| Crystal | Symmetry | Functional | Remark | Total magnetic moment per atom [Bohr magnetons per atom] |
|---|---|---|---|---|
| SbBrF2 | Pmn21 | r²SCAN+rVV10 | - | 0.00 |
| NaCl-type CsF | - | r²SCANh | - | 0.00 |
| NaBaInSb2 | I-4m2, #119 | r2SCAN | - | 0.00 |
| DyIr2Ga3 | P6/mmm, #191 | PBEsol | 4f moments left out | 0.00 |
| Cs3VO(CO3)(O2)2 | Cm | r2SCAN | - | 0.00 |
| Sr2MgBi2 | Cmc21, #36 | r²SCAN+rVV10 | - | 0.00 |
| NaTl2LuF6 | Fm-3m, #225 | r2SCAN | - | 0.00 |
| K2PtBr4 | P4/mmm, #123 | r2SCAN | - | 0.00 |